PET-MAD-S 1.6 (machine-learned potential) gives monoclinic In2Al2N3As (Pm, no. 6) a conventional cell volume of 121.7 Å³ and a number of formula units Z of 1.
PET-OMat-S (machine-learned potential) gives FeMn2TiO6 (R3) a unit-cell volume (hexagonal axes) of 324.6 Å³ and a number of atoms in the cell of 30.
GGA-PBE predicts that rhombohedral CuZnGe2O6 (R3, no. 146) has a volume of the unit cell (hexagonal axes) of 298.9 Å³ and a number of formula units Z of 3.
r²SCAN gives BaV2MoO8 (C2/m) a unit cell volume of 383.5 Å³, a number of atoms in the cell of 24 and a volume per atom of 15.98 Å³.